r²SCAN predicts that Al6Am4O12Te in I-43m has a 3p orbital population per Al atom (occupied states) of 0.7, a barycentre of the filled part of the Al 3p band referenced to the valence band edge E<sub>v</sub> of -7.12 eV, a 6d orbital population per Am atom (occupied states) of 1.0, a barycentre of the filled part of the Am 6d band referenced to the valence band edge E<sub>v</sub> of -5.50 eV, a 5f orbital population per Am atom (occupied states) of 6.9 and a barycentre of the filled part of the Am 5f band referenced to the valence band edge E<sub>v</sub> of -0.29 eV.